formula  symmetry  method  result
TiVMoSe5  P21/m, monoclinic  r²SCAN+rVV10  unit-cell volume 646.4 Å³; number of formula units Z 4; volume per atom 20.20 Å³
LiCuO2  P3m1, trigonal  DFT (r2SCAN)  cell volume (20 atoms) 171.8 Å³
CuTcO4  C2/m, monoclinic  DFT (r2SCAN)  unit cell volume 640.8 Å³; number of formula units Z 8
Zr2Nb2Ge3  C2/m, monoclinic  DFT (PBEsol)  unit cell volume 252.0 Å³; number of atoms in the cell 14
Cs2NbSCl5  I4mm, tetragonal  r²SCANh  unit cell volume (Z = 2) 565.7 Å³
B5CN4  I-4, tetragonal  DFT (r2SCAN)  unit cell volume (Z = 2) 121.2 Å³
Rb5ClI4  Immm, orthorhombic  DFT (r2SCAN)  cell volume (20 atoms) 953.8 Å³
Rh  Fm-3m  AM05  unit-cell volume 53.91 Å³; number of atoms in the cell 4
Ag4S3  I41/amd, tetragonal  DFT (PBEsol)  unit cell volume (28 atoms) 657.6 Å³
SrBiFeTiO6  R3, rhombohedral  r²SCAN+U+rVV10  unit-cell volume (hexagonal axes, Z = 3) 366.9 Å³
cubic HfO2  Fm-3m, cubic  DFT (PBE)  conventional cell volume (Z = 4) 129.3 Å³
WCo2Cu  I4/mmm, tetragonal  DFT (PBEsol)  unit cell volume 92.46 Å³; number of formula units Z 2; volume per atom 11.56 Å³
CsKRb2Li4Te4  I4mm, tetragonal  r²SCAN+D4  unit-cell volume 778.5 Å³; number of formula units Z 2
Eu2Cu3P4  P-4m2, tetragonal  DFT (r2SCAN)  volume of the conventional unit cell (Z = 1) 154.3 Å³; volume per atom 17.14 Å³
CaYCo2Ga  Imm2, orthorhombic  DFT (PBEsol)  unit cell volume (Z = 2) 177.9 Å³
Ta4WZrC6  P3m1, trigonal  DFT (PBE)  unit cell volume (12 atoms) 136.0 Å³; volume per atom 11.33 Å³